Computed values

Calculations on the point defect Ni$_{\mathrm{Al}}$ in Sr$_{2}$AlGeP (P2$_{1}$/m, monoclinic) with r2SCAN+rVV10 with HSE06 band edges yield a number of unpaired electrons in the +1 charge state of 0.00, a number of unpaired electrons in the 0 charge state of 1 and a number of unpaired electrons in the -1 charge state of 2. With r²SCAN, we obtain for LiAg3Ir2O6 (C2/m) a magnetic Curie temperature of 267 K, a mean-field ordering temperature of 430 K, a Curie-Weiss temperature θ$_{CW}$ of 430 K and an energy span of the magnon dispersion of 458 meV. Calculations on ordered BiSeI$_{0.5}$Cl$_{0.5}$ (P3m1, trigonal) with r2SCAN+rVV10 shifted to the HSE06 gap yield a n(0) of 2.97, a clamped-ion dielectric permittivity ε(∞) of 8.80, an index of refraction at 589 nm of 3.43, a long-wavelength Δn of 0.220, a Δn(589 nm) of 0.403 and a direct absorption edge (α = 1 μm⁻¹) of 1.76 eV. Calculations on the point defect Li$_{\mathrm{Mg}}$ in Mg$_{2}$Ge$_{3}$O$_{8}$ (C2/m, monoclinic) with HSE06 (remark: further charges may be stable) yield a (+/0) CTL above the VBM of 0.28 eV, a (+/0) CTL below the CBM of 5.04 eV, a (0/-) CTL above the VBM of 1.05 eV and a (0/-) CTL below the CBM of 4.26 eV.